Simulation summary

C12H10BiI3N2 (space group No. 2) / r²SCAN+rVV10 / 24 component of the elastic stiffness tensor in Voigt notation 2.2 GPa / 25 component of the elastic stiffness tensor in Voigt notation -0.3 GPa / 26 component of the elastic stiffness tensor in Voigt notation 25.9 GPa / 34 component of the elastic stiffness tensor in Voigt notation -0.6 GPa / 35 component of the elastic stiffness tensor in Voigt notation 0.8 GPa / 36 component of the elastic stiffness tensor in Voigt notation -1.4 GPa
Ca-Ni-Ag compound Ca8Ni2Ag (space group No. 2) / DFT-r2SCAN / 24 component of the elastic stiffness tensor in Voigt notation 0.1 GPa / 25 component of the elastic stiffness tensor in Voigt notation -0.8 GPa / 26 component of the elastic stiffness tensor in Voigt notation -2.8 GPa / 34 component of the elastic stiffness tensor in Voigt notation 2.2 GPa / 35 component of the elastic stiffness tensor in Voigt notation 5.7 GPa / 36 component of the elastic stiffness tensor in Voigt notation -3.3 GPa
Y4AgGa12 (space group Im-3m) / DFT-r2SCAN / 11 component of the elastic stiffness tensor in Voigt notation 134 GPa / 12 component of the elastic stiffness tensor in Voigt notation 53.6 GPa / 44 component of the elastic stiffness tensor in Voigt notation 52.8 GPa
Mg-Rh-Au compound Mg6RhAu5 (space group No. 65) / DFT-r2SCAN / 44 component of the elastic stiffness tensor in Voigt notation 58.2 GPa / 55 component of the elastic stiffness tensor in Voigt notation 60.5 GPa / 66 component of the elastic stiffness tensor in Voigt notation 7.0 GPa